1. Al8P5As3 (Pm): hybrid DFT (HSE06) mean interatomic distance between arsenic and its 4 nearest neighbouring atoms 2.442 Å